orthorhombic Ge3Si3C2 (Pmm2, No. 25)
functional: TASK
onset energy of strong light absorption (abs. coeff. 10/μm): 2.722 eV
reflectance (589 nm): 31.16 %
refractive index at 589 nm: 3.512
extinction coefficient at 589 nm: 0.222
refractive index at 193 nm: 2.007
extinction coefficient at 193 nm: 3.367

Te2SeSO8 (Cm)
functional: TASK
onset energy of strong light absorption (abs. coeff. 10/μm): 4.277 eV
reflectance (589 nm): 11.53 %
refractive index at 589 nm: 2.029
extinction coefficient at 589 nm: 0.000
refractive index at 193 nm: 1.996
extinction coefficient at 193 nm: 1.035

cubic Tl2RbAsF6 (Fm-3m, No. 225)
functional: r²SCAN
onset energy of strong light absorption (abs. coeff. 10/μm): 5.570 eV
reflectance (589 nm): 8.351 %
refractive index at 589 nm: 1.813
extinction coefficient at 589 nm: 0.000
refractive index at 193 nm: 1.921
extinction coefficient at 193 nm: 1.122

trigonal HfSn4S4Se6 (P3m1, No. 156)
functional: DD-RSH-CAM
onset energy of strong light absorption (abs. coeff. 10/μm): 2.566 eV
reflectance (589 nm): 28.35 %
refractive index at 589 nm: 3.275
extinction coefficient at 589 nm: 0.083
refractive index at 193 nm: 2.671
extinction coefficient at 193 nm: 2.258

orthorhombic HRhS2 (Pmn2_1, No. 31)
functional: rev-vdW-DF2
onset energy of strong light absorption (abs. coeff. 10/μm): 0.912 eV
reflectance (589 nm): 34.48 %
refractive index at 589 nm: 3.255
extinction coefficient at 589 nm: 1.329
refractive index at 193 nm: 1.691
extinction coefficient at 193 nm: 1.188

YBiO2F2 (P-4m2)
functional: TM
onset energy of strong light absorption (abs. coeff. 10/μm): 3.846 eV
reflectance (589 nm): 15.47 %
refractive index at 589 nm: 2.297
extinction coefficient at 589 nm: 0.000
refractive index at 193 nm: 1.789
extinction coefficient at 193 nm: 1.476

cubic perovskite PbSnO3
functional: evGW0@r2SCAN
onset energy of strong light absorption (abs. coeff. 10/μm): 4.770 eV
reflectance (589 nm): 15.20 %
refractive index at 589 nm: 2.278
extinction coefficient at 589 nm: 0.000
refractive index at 193 nm: 2.098
extinction coefficient at 193 nm: 1.609

orthorhombic CsMg3ZnPAs2 (Pmm2, No. 25), -1.5% (010) biaxial strain, out-of-plane dimension fixed
functional: GAM
onset energy of strong light absorption (abs. coeff. 10/μm): 2.315 eV
reflectance (589 nm): 31.95 %
refractive index at 589 nm: 3.574
extinction coefficient at 589 nm: 0.291
refractive index at 193 nm: 1.047
extinction coefficient at 193 nm: 1.921

rhombohedral SrNiH6 (R-3m, No. 166)
functional: HSE06+BSE
onset energy of strong light absorption (abs. coeff. 10/μm): 2.950 eV
reflectance (589 nm): 19.87 %
refractive index at 589 nm: 2.608

monoclinic Mg2Cd2S2TeSe (Pm, No. 6)
functional: r²SCAN
onset energy of strong light absorption (abs. coeff. 10/μm): 3.507 eV
reflectance (589 nm): 18.62 %
refractive index at 589 nm: 2.517
extinction coefficient at 589 nm: 0.056
refractive index at 193 nm: 2.144
extinction coefficient at 193 nm: 1.675

cubic perovskite LaInO3
functional: HLE17
remark: doubtful
onset energy of strong light absorption (abs. coeff. 10/μm): 1.493 eV
reflectance (589 nm): 20.65 %
refractive index at 589 nm: 2.202
extinction coefficient at 589 nm: 0.921
refractive index at 193 nm: 2.125
extinction coefficient at 193 nm: 1.464